Simulation summary

* intermetallic RhZn (space group Pm-3m, cubic), C_i: MS2 single-atom carbon binding energy in the host -1.89 eV, change in cell volume induced by one extra carbon atom 9.7 Å^3, net cell magnetic moment change ΔM for one added C atom 0.00 Bohr magnetons